Computed values

r²SCAN predicts that tetragonal SmAgIn2 [I4/mmm, tetragonal] has a cell volume of 378.2 Å³, a number of formula units Z of 4 and a volume per atom of 23.64 Å³.
r²SCAN predicts that monoclinic Ba2CaSnSe2S2 [P2/m, monoclinic] has a cell volume V of 240.7 Å³ and a number of formula units Z of 1.
r2SCAN+rVV10 gives rhombohedral Li6Bi7Te14 [R-3, rhombohedral] a cell volume V (hexagonal axes) of 2427 Å³ and a number of formula units Z of 3.
r²SCAN gives Li2AlGaSe4 [Pc] a volume of the conventional unit cell of 371.5 Å³ and a number of atoms in the cell of 16.
r²SCAN predicts that rhombohedral CdAlSbSe [R3m, rhombohedral] has a volume of the unit cell (hexagonal axes) of 348.6 Å³ and a number of formula units Z of 3.
r²SCAN predicts that rhombohedral ordered NiGe0.5Si1.5 [R-3m, rhombohedral] has a conventional cell volume (hexagonal axes, 36 atoms) of 490.0 Å³.
r²SCAN gives Sr3SbBO3 [P63/mmc] a unit-cell volume of 338.2 Å³ and a number of atoms in the cell of 16.
LDA gives cubic perovskite barium zirconate a conventional cell volume (5 atoms) of 71.64 Å³.
r2SCAN+rVV10 gives orthorhombic SbSiSe [Pnna, orthorhombic] a unit-cell volume (Z = 8) of 688.1 Å³.
r2SCAN+rVV10 gives monoclinic cesium tin trichloride a volume of the conventional unit cell of 661.6 Å³ and a number of formula units Z of 4.
HSE06 predicts that rhombohedral LiH3N3C3Se3Cl [R3m, rhombohedral] has a volume of the conventional unit cell (hexagonal axes, Z = 3) of 801.8 Å³ and a volume per atom of 19.09 Å³.
r²SCAN gives orthorhombic BeAlCrSe4 [Imma, orthorhombic] a cell volume V (28 atoms) of 542.4 Å³ and a volume per atom of 19.37 Å³.
PBEsol gives monoclinic Rb2ThPbS4 [P2/m, monoclinic] a unit cell volume of 234.2 Å³ and a number of atoms in the cell of 8.
SevenNet-0 (machine-learned potential) gives monoclinic sodium ferrite [C2/m, monoclinic] (remark: doubtful) a unit cell volume of 87.96 Å³ and a number of formula units Z of 2.
revPBE gives rhombohedral MgCdSe2 [R-3m, rhombohedral] a volume of the conventional unit cell (hexagonal axes) of 278.7 Å³ and a number of formula units Z of 3.
GFN1-xTB (tight binding) gives orthorhombic SnGe [Imm2, orthorhombic] a unit cell volume of 340.2 Å³ and a number of formula units Z of 6.